Computed values

Compound  Symmetry  Case  Theory  G0W0 quasiparticle band gap (r2SCAN starting point) [eV]  G0W0/r2SCAN lowest spin-allowed direct bandgap [eV]  Exchange splitting of the conduction band minimum from G0W0 on top of r2SCAN [eV]  Valence band edge spin splitting (G0W0 on r2SCAN) [eV]
LaCuO3  R-3c  start: r²SCAN  G0W0@r²SCAN  1.13  1.65  0.00  0.00
titanite-type MnSi₂O₅  -  start: r²SCAN  G0W0@r²SCAN  6.56  6.61  0.00  0.00
MnSO₄  I4̄2m  start: r²SCAN  G0W0@r²SCAN  7.44  7.89  0.00  0.00